First-principles data

| Compound | Space group | Theory | Result |
|---|---|---|---|
| RaUV2N6 | P4/mmm, #123 | r2SCAN | volume of the unit cell 140.2 Å³; number of formula units Z 1; volume per atom 14.02 Å³ |
| PbSbO2I | Cmcm, #63 | MS0 | volume of the unit cell (Z = 4) 445.3 Å³ |
| Heusler Pd2TiSn | Fm-3m, #225 | LAK | volume of the unit cell 278.6 Å³; number of atoms in the cell 16; volume per atom 17.41 Å³ |
| Fe8InGaAl6 | Fmmm, #69 | PBEsol | volume of the unit cell 765.9 Å³; number of formula units Z 4; volume per atom 11.97 Å³ |
| MnFe14Ga | Cmmm, #65 | r2SCAN | volume of the unit cell 382.7 Å³; number of atoms in the cell 32 |
| Cs2AuP7 | P1, #1 | r2SCAN+rVV10 | volume of the unit cell 323.6 Å³; number of atoms in the cell 10 |
| Mo4SiGe | Pmc21, #26 | BEEF-vdW | volume of the unit cell 182.4 Å³; number of formula units Z 2 |
| COSe | R3m, #160 | SevenNet-l3i5+D3(BJ) (machine-learned potential) | volume of the unit cell (hexagonal axes, 9 atoms) 238.9 Å³ |
| BaYAuSe3 | Cmcm | HSE06 | volume of the unit cell (24 atoms) 644.9 Å³ |
| Ta3MoGa2C2 | P3m1, #156 | r2SCAN+SOC | volume of the unit cell 111.6 Å³; number of formula units Z 1 |
| 4H-ZnS | - | Stillinger-Weber (force field) | volume of the unit cell (Z = 4) 157.9 Å³ |
| Pd2HgTl | Fm-3m | r2SCAN | volume of the unit cell (16 atoms) 291.5 Å³; volume per atom 18.22 Å³ |
| Hg8Cd7MoTe8S8 | P1, #1 | r2SCAN+rVV10 | volume of the unit cell (32 atoms) 947.5 Å³ |
| Ti5InGaC3 | R3m, #160 | PBEsol | volume of the unit cell (hexagonal axes, 30 atoms) 395.7 Å³; volume per atom 13.19 Å³ |
| K2CaHgF6 | R3, #146 | r2SCAN | volume of the unit cell (hexagonal axes, Z = 3) 546.6 Å³ |
| Na2CeCrSe4 | P2/m | r2SCAN | volume of the unit cell (8 atoms) 195.0 Å³; volume per atom 24.38 Å³ |